crystal  space group  theory  result
Ta8VMo3  I4mm  GGA-PBEsol  cell volume 399.1 Å³; number of atoms in the cell 24; volume per atom 16.63 Å³
LaRuGa5  P4/mmm  WC  unit cell volume 133.9 Å³; number of formula units Z 1; volume per atom 19.12 Å³
Ge4SSe3  Pm, #6  vdW-DF-cx  volume of the unit cell 180.1 Å³; number of formula units Z 1; volume per atom 22.52 Å³
Sr2MnAlAsO3  P4/nmm, #129  r²SCAN  cell volume V (16 atoms) 242.7 Å³; volume per atom 15.17 Å³
Sn2ZnO3 (tin zinc oxide)  P2_1/m, #11  r2SCAN+rVV10  unit cell volume 205.8 Å³; number of atoms in the cell 12
Y2Pt2Si3 (yttrium platinum silicide)  Cmcm, #63  r²SCAN  cell volume (Z = 4) 502.6 Å³
Ti2CSn MAX phase  -  PET-OMat-S (machine-learned potential)  unit cell volume 120.5 Å³; number of atoms in the cell 8; volume per atom 15.06 Å³
ordered Mg0.25Zn0.75Se  P3m1, #156  BLYP  conventional cell volume 206.0 Å³; number of atoms in the cell 8